Simulation summary

According to r2SCAN, V4Mo5Cr (P4/mmm) has an E_hull of 44 meV atom⁻¹, an energy of cohesion of 5.11 eV per atom, a D(EF) of 0.55 per eV per atom, a band-structure Sommerfeld coefficient γ_band of 12.9 mJ/(mol K²) and a density of 8.64 g/cm^3. According to r²SCAN+rVV10, BaIn6Bi2 (P4/mmm) has an E_hull of 73 meV atom⁻¹, an energy of cohesion of 2.81 eV per atom, a D(EF) of 0.44 per eV per atom, a band-structure Sommerfeld coefficient γ_band of 9.36 mJ/(mol K²), a density of 7.56 g/cm^3 and an energy of formation including the spin-orbit interaction of -0.232 eV per atom. At the r2SCAN level, Ba2AuZn5 (Cmcm) shows an E_hull of 78 meV atom⁻¹, an energy of cohesion of 2.17 eV per atom, a D(EF) of 0.53 per eV per atom, a band-structure Sommerfeld coefficient γ_band of 10.00 mJ/(mol K²), a density of 7.03 g/cm^3 and an energy of formation including the spin-orbit interaction of -0.314 eV per atom. According to r2SCAN, LaMgGa (P-62m) has an E_hull of 0.0 meV atom⁻¹, an energy of cohesion of 3.38 eV per atom, a D(EF) of 0.15 per eV per atom, a band-structure Sommerfeld coefficient γ_band of 1.05 mJ/(mol K²) and a density of 5.03 g/cm^3. At the r2SCAN level, SrNiGe2Si (I4mm) shows an E_hull of 90 meV atom⁻¹, an energy of cohesion of 4.22 eV per atom, a D(EF) of 0.33 per eV per atom, a band-structure Sommerfeld coefficient γ_band of 3.95 mJ/(mol K²) and a density of 5.79 g/cm^3. According to r2SCAN, Sc2CrFe5B2 (P4212) has an E_hull of 219 meV atom⁻¹, an energy of cohesion of 4.83 eV per atom, a D(EF) of 0.38 per eV per atom, a band-structure Sommerfeld coefficient γ_band of 9.0 mJ/(mol K²) and a density of 6.07 g/cm^3. At the r²SCAN+rVV10 level, Pd3PtTe8 (C2/m) shows an E_hull of 1 meV atom⁻¹, an energy of cohesion of 3.66 eV per atom, a D(EF) of 0.47 per eV per atom, a band-structure Sommerfeld coefficient γ_band of 13.4 mJ/(mol K²), a density of 8.65 g/cm^3 and an energy of formation including the spin-orbit interaction of -0.358 eV per atom. According to r2SCAN, Ca3Ag2Au (Cmmm) has an E_hull of 31 meV atom⁻¹, an energy of cohesion of 3.03 eV per atom, a D(EF) of 0.76 per eV per atom, a band-structure Sommerfeld coefficient γ_band of 10.80 mJ/(mol K²), a density of 6.02 g/cm^3 and an energy of formation including the spin-orbit interaction of -0.467 eV per atom.